tetragonal AlIr4La2Si3 [P-4m2] by r²SCAN => ΔE_hull 16 meV atom⁻¹, cohesive energy of the solid 6.48 eV atom⁻¹, DOS at E_F 0.62 per eV per atom, bare Sommerfeld coefficient 14.5 mJ/(mol K²), mass per unit volume 10.79 g cm⁻³, formation energy with SOC -1.081 eV atom⁻¹
Sr6Ni5O15 [R32] by r2SCAN+U => phonon entropy S_ph(50 K) 39 J/(mol K), phonon entropy S_ph(100 K) 143 J/(mol K), phonon entropy S_ph(200 K) 359 J/(mol K), phonon entropy S_ph(298 K) 543 J/(mol K), phonon entropy S_ph(600 K) 936 J/(mol K), phonon entropy S_ph(1000 K) 1253 J/(mol K)
tetragonal In2GeSe [I-42d] by r2SCAN+rVV10 => volume V at T = 300 K 29.39 Å^3/atom, crystal density (300 K) 5.39 g cm⁻³, bulk modulus K_0 in the static approximation 50 GPa, inverse compressibility at 0 K 50 GPa, inverse compressibility at 300 K 49 GPa, C_p(300 K) 96.0 J/(mol K)
rhombohedral AlPd2La [R-3m] by r²SCAN => ΔE_hull 0.0 meV atom⁻¹, cohesive energy of the solid 4.83 eV atom⁻¹, DOS at E_F 0.53 per eV per atom, bare Sommerfeld coefficient 4.96 mJ/(mol K²), mass per unit volume 7.52 g cm⁻³
hexagonal Zn3AgLa [P63/mmc] by r²SCAN => ΔE_hull 93 meV atom⁻¹, cohesive energy of the solid 2.49 eV atom⁻¹, DOS at E_F 0.54 per eV per atom, bare Sommerfeld coefficient 6.40 mJ/(mol K²), mass per unit volume 7.26 g cm⁻³
rhombohedral ordered GeTe0.875S0.125 [R3m] by r2SCAN+rVV10, quasi-harmonic to first order, at constant pressure, with the electrons' part, if any => heat capacity at constant pressure at 300 K (r2SCAN) 49.0 J/(mol K)
tetragonal GdBaB12 [P4/mmm] by r²SCAN => ΔE_hull 0.0 meV atom⁻¹, cohesive energy of the solid 6.24 eV atom⁻¹, DOS at E_F 0.09 per eV per atom, bare Sommerfeld coefficient 2.8 mJ/(mol K²), mass per unit volume 4.83 g cm⁻³
Ni2NbBO6 [Pnma] by r2SCAN+U => phonon entropy S_ph(50 K) 5 J/(mol K), phonon entropy S_ph(100 K) 27 J/(mol K), phonon entropy S_ph(200 K) 90 J/(mol K), phonon entropy S_ph(298 K) 149 J/(mol K), phonon entropy S_ph(600 K) 289 J/(mol K), phonon entropy S_ph(1000 K) 407 J/(mol K)
TiNi6Ga [P4/mmm] by PBEsol+DMFT => coefficient of the T-linear term in the electronic heat capacity 20.136 mJ/(mol K²)
tetragonal Zn8Ni4Y [I4/mmm] by r²SCAN => ΔE_hull 15 meV atom⁻¹, cohesive energy of the solid 2.96 eV atom⁻¹, DOS at E_F 0.50 per eV per atom, bare Sommerfeld coefficient 15.5 mJ/(mol K²), mass per unit volume 7.89 g cm⁻³
orthorhombic Ni5MgAs3 [Cmcm] by r²SCAN => ΔE_hull 46 meV atom⁻¹, cohesive energy of the solid 4.03 eV atom⁻¹, DOS at E_F 0.47 per eV per atom, bare Sommerfeld coefficient 9.90 mJ/(mol K²), mass per unit volume 7.00 g cm⁻³
hexagonal Mo3Sr2As3 [P-6m2] by r²SCAN => ΔE_hull 0.0 meV atom⁻¹, cohesive energy of the solid 4.41 eV atom⁻¹, DOS at E_F 0.12 per eV per atom, bare Sommerfeld coefficient 2.32 mJ/(mol K²), mass per unit volume 6.31 g cm⁻³
rhombohedral LaNaSe2 [R-3m] by r2SCAN+rVV10 => heat capacity C_v at 50 K 40.8 J/(mol K), heat capacity C_v at 100 K 76.4 J/(mol K), heat capacity C_v at 200 K 92.8 J/(mol K), heat capacity C_v at 298 K 96.8 J/(mol K), heat capacity C_v at 600 K 98.8 J/(mol K), heat capacity C_v at 1000 K 99.6 J/(mol K)
monoclinic AuCuO2 [C2/m] by r²SCAN => ΔE_hull 24 meV atom⁻¹, cohesive energy of the solid 3.71 eV atom⁻¹, DOS at E_F 0.47 per eV per atom, bare Sommerfeld coefficient 4.40 mJ/(mol K²), mass per unit volume 9.57 g cm⁻³, formation energy with SOC -0.471 eV atom⁻¹
monoclinic CuY4Se2S [P2/m] by r²SCAN => ΔE_hull 31 meV atom⁻¹, cohesive energy of the solid 5.19 eV atom⁻¹, DOS at E_F 0.61 per eV per atom, bare Sommerfeld coefficient 11.60 mJ/(mol K²), mass per unit volume 5.45 g cm⁻³
orthorhombic Mo2As2P [Imm2], Imm2 configuration, 30% heteroatomic pairs by PBEsol+DMFT => coefficient of the T-linear term in the electronic heat capacity 3.425 mJ/(mol K²)
tetragonal GaPd2SrSb [P4/nmm] by r²SCAN => ΔE_hull 59 meV atom⁻¹, cohesive energy of the solid 3.89 eV atom⁻¹, DOS at E_F 0.59 per eV per atom, bare Sommerfeld coefficient 6.95 mJ/(mol K²), mass per unit volume 7.56 g cm⁻³, formation energy with SOC -0.807 eV atom⁻¹
Rb2WO4 [C2/m] by r2SCAN, harmonic => high-to-low edge ratio of the lowest-lying vibrational band gap at the r2SCAN level (1 if no gap opens) 1.83, zero-point energy (ZPE) calculated with r2SCAN 54.2 meV atom⁻¹, vibrational entropy S_vib at 298 K (r2SCAN) 226.8 J/(mol K)
TiW [Amm2] by r²SCAN => ΔE_hull 45 meV atom⁻¹, cohesive energy of the solid 6.33 eV atom⁻¹, DOS at E_F 0.96 per eV per atom, bare Sommerfeld coefficient 4.52 mJ/(mol K²), mass per unit volume 11.97 g cm⁻³, formation energy with SOC 0.001 eV atom⁻¹
IrCoSi2 [Pmn21] by PBEsol+DMFT => coefficient of the T-linear term in the electronic heat capacity 4.024 mJ/(mol K²)
CaCo3Si7 [R-3c] by r²SCAN => ΔE_hull 95 meV atom⁻¹, cohesive energy of the solid 4.79 eV atom⁻¹, DOS at E_F 0.24 per eV per atom, bare Sommerfeld coefficient 6.2 mJ/(mol K²), mass per unit volume 4.73 g cm⁻³
tetragonal PtRh3Mg4 [I4/mmm] by r²SCAN => ΔE_hull 1 meV atom⁻¹, cohesive energy of the solid 4.21 eV atom⁻¹, DOS at E_F 0.41 per eV per atom, bare Sommerfeld coefficient 7.68 mJ/(mol K²), mass per unit volume 8.39 g cm⁻³, formation energy with SOC -0.589 eV atom⁻¹
monoclinic Cu2Si [C2/c] by r²SCAN => ΔE_hull 109 meV atom⁻¹, cohesive energy of the solid 4.11 eV atom⁻¹, DOS at E_F 0.23 per eV per atom, bare Sommerfeld coefficient 1.62 mJ/(mol K²), mass per unit volume 7.16 g cm⁻³
tetragonal Bi2Ni4ZrHf2Sb2 [I-42m] by r²SCAN => phonon entropy S_ph(50 K) 38 J/(mol K), phonon entropy S_ph(100 K) 129 J/(mol K), phonon entropy S_ph(200 K) 279 J/(mol K), phonon entropy S_ph(298 K) 381 J/(mol K), phonon entropy S_ph(600 K) 566 J/(mol K), phonon entropy S_ph(1000 K) 706 J/(mol K)
tetragonal AlRhCaSi2 [I-4m2] by r²SCAN => ΔE_hull 0.0 meV atom⁻¹, cohesive energy of the solid 4.82 eV atom⁻¹, DOS at E_F 0.25 per eV per atom, bare Sommerfeld coefficient 2.90 mJ/(mol K²), mass per unit volume 4.43 g cm⁻³
monoclinic Sc2SrSi3O10 [P21/m] by r²SCAN => phonon entropy S_ph(50 K) 11 J/(mol K), phonon entropy S_ph(100 K) 54 J/(mol K), phonon entropy S_ph(200 K) 157 J/(mol K), phonon entropy S_ph(298 K) 251 J/(mol K), phonon entropy S_ph(600 K) 470 J/(mol K), phonon entropy S_ph(1000 K) 658 J/(mol K)
Se43Ge38As19 glass by r2SCAN+rVV10 (remark: a learned potential made the glass) => S_vib at T = 300 K 4.69 k_B per atom, ZPVE 27.8 meV atom⁻¹
non-crystalline Fe64Ni21B15 by r²SCAN (remark: a learned potential made the glass) => S_vib at T = 300 K 3.20 k_B per atom, ZPVE 44.9 meV atom⁻¹
orthorhombic TiScAgS4 [Imma] by r²SCAN => heat capacity C_v at 50 K 40.6 J/(mol K), heat capacity C_v at 100 K 91.7 J/(mol K), heat capacity C_v at 200 K 142.1 J/(mol K), heat capacity C_v at 298 K 158.2 J/(mol K), heat capacity C_v at 600 K 170.1 J/(mol K), heat capacity C_v at 1000 K 172.9 J/(mol K)
rhombohedral Hf2V2C3 [R3m] by PBEsol+DMFT => coefficient of the T-linear term in the electronic heat capacity 12.537 mJ/(mol K²)
tetragonal PdTeI (001) surface [P42/mmc], 8.4 Å slab by PBEsol+DMFT => coefficient of the T-linear term in the electronic heat capacity 5.802 mJ/(mol K²)
monoclinic MoLu2O6 [P2/c] by r2SCAN, quasi-harmonic to first order, at constant pressure, with the electrons' part, if any => heat capacity at constant pressure at 300 K (r2SCAN) 173.7 J/(mol K)